{"formula": "TaMoCo", "sg": "Ima2", "xc": "r2SCAN", "product of resistivity and electron mean free path along the least favourable axis [×10⁻¹⁶ Ω m²]": 12.2}
{"formula": "interfacial H_i in Si0.5Ge0.5/Si(111)", "case": "1.95×10¹⁴ per cm²", "xc": "HSE06", "remark": "the alloy is an ordered stand-in", "impurity energy at the interface relative to the Si interior [eV]": 0.00, "interfacial segregation energy relative to bulk Si0.5Ge0.5 [eV]": -0.01, "E(impurity in Si0.5Ge0.5) − E(impurity in Si) [eV]": 0.01}
{"formula": "ZrW2Se8", "sg": "P-3m1", "xc": "GFN1-xTB (tight binding)", "conduction-band effective mass [m0]": 1.69}
{"formula": "ScSbO4", "sg": "P2_1/c, monoclinic", "case": "at 300 K", "xc": "r2SCAN", "median mean free path of heat carriers [nm]": 71, "thermal-conductivity-weighted median phonon group velocity [km s⁻¹]": 4.1, "median lifetime of heat-carrying phonons [ps]": 15}
{"formula": "B3 zinc oxide", "case": "p-type transport", "xc": "PBEsol on HSE06 bands + spin-orbit coupling", "ħω_max [meV]": 71}
{"formula": "P4/nmm BaHCl(001) on Fd-3m Ge(100)", "xc": "r²SCAN+rVV10", "W_sep [J m-2]": 0.420, "smallest cross-interface atomic separation [Å]": 2.57, "interfacial dipole [eV]": -0.801}
{"formula": "TaNa3Se2S2", "sg": "Fmm2, orthorhombic", "xc": "r²SCAN+rVV10", "E above hull [meV atom⁻¹]": 16, "E_coh [eV atom⁻¹]": 4.15, "volumetric mass density [g/cm³]": 4.08, "energy of formation including the spin-orbit interaction [eV atom⁻¹]": -1.233}
{"formula": "Al3FeTiZr", "sg": "R3m, rhombohedral", "xc": "PBEsol", "average volume per atom [Å3/atom]": 16}
{"formula": "RbCmSe4", "sg": "P4/nbm, tetragonal", "xc": "HSE06", "calculated minimum direct band gap [eV]": 2.28, "calculated electronic band gap E_g with SOC included [eV]": 1.33}
{"formula": "Ga0.367In0.633N", "sg": "P6_3mc, hexagonal", "case": "substitutionally disordered alloy", "xc": "r2SCAN", "ΔH_mix [meV atom⁻¹]": 40.0, "interaction parameter of mixing Ω_mix [eV per shared site]": 0.344, "volumetric mass density [g/cm³]": 6.70, "excess volume relative to Vegard's law [%]": -0.2}
{"formula": "RhV12Si3", "sg": "Pmmm, orthorhombic", "xc": "r2SCAN", "plasma energy ħω_p [eV]": 2.33, "rms electron group velocity at E_F [×10⁵ m/s]": 1.74, "interconnect figure of merit ρλ [×10⁻¹⁶ Ω m²]": 17.4, "ω_p,min [eV]": 2.28, "maximum Drude plasma frequency [eV]": 2.41, "ρλ along the most favorable axis [×10⁻¹⁶ Ω m²]": 15.1}
{"formula": "Zn3TeS2(010) surface", "sg": "Cc, monoclinic", "case": "ZnTeS-terminated, with Zn beneath, from the bulk band edges", "xc": "r2SCAN", "CBM depth below vacuum [eV]": 3.7}
{"formula": "Ti2Si2O7", "sg": "C2/m, monoclinic", "xc": "r²SCANh", "calculated minimum direct band gap [eV]": 2.41, "volumetric mass density [g/cm³]": 3.63, "energy relative to the most stable decomposition products [meV atom⁻¹]": 12}
{"formula": "MoAl3O6(100) surface", "sg": "P2_1/m, monoclinic", "xc": "r²SCAN+U", "surface ionization potential [eV]": 5.7}
{"formula": "CuAu3", "sg": "Pmmn, orthorhombic", "case": "+1.6% biaxial strain in the (001) plane, other dimensions held", "xc": "HSE06", "remark": "doubtful: the k-mesh, or the interpolation on it, may be too coarse", "N(E) within ~0.2 eV of E_F [states/eV per atom]": 0.263}
{"formula": "Hf2MgK2Te6", "sg": "C2/m, monoclinic", "xc": "r²SCAN+rVV10", "E above hull [meV atom⁻¹]": 3, "E_coh [eV atom⁻¹]": 4.01, "volumetric mass density [g/cm³]": 5.45, "energy of formation including the spin-orbit interaction [eV atom⁻¹]": -1.089}